Within r2SCAN, PtCdAs2P4 (Pnnn, no. 48) is found to have an E_form of -0.12 eV per atom.
WRe4Al (F-43m, no. 216) was studied in HISS+SOC, where its average volume per atom equals 15.6 Å³ per atom.
Within r2SCAN, the neutral point defect V_Ba in BaAgSeF (P4/nmm, no. 129) (Ba-rich conditions) is found to have a formation energy E_f of 6.83 eV.
CaPdCuAs2 (I-4m2) was studied in r2SCAN, where its ħω_p (intraband, unscreened) equals 4.38 eV, its lowest of the three principal unscreened plasma energies equals 4.29 eV, its ħω of the lowest plasmon equals 15.18 eV, its localized surface plasmon resonance quality factor −ε_1/ε_2 at 633 nm equals 0.31 and its fraction of incident sunlight absorbed by an opaque specimen equals 50 %.